| crystal | space group | theory | result |
|---|---|---|---|
| NaCoNp2O8 | Cmmm | r2SCAN | E_above_hull 120 meV per atom; crystal binding energy relative to isolated atoms 5.55 eV per atom; volumetric mass density 7.46 g/cm³; energy of formation including the spin-orbit interaction -2.487 eV per atom |
| Ag2In2SnS6 | C2/m | r²SCAN + spin-orbit coupling | energy separation of the spin-split valence bands 0.00 meV; valence-band spin-splitting coefficient α 0.00 eV Å; CB spin splitting 0.00 meV; spin-splitting coefficient αCB 0.00 eV Å |
| HfZr2Se3Te3 | P3m1, trigonal | MS-PBEl | DOS near EF (about ±0.2 eV) 0.205 states/eV per atom |
| Ca2RhIn6 | P-3m1, trigonal | r2SCAN | DOS at the Fermi level 0.52 per eV per atom |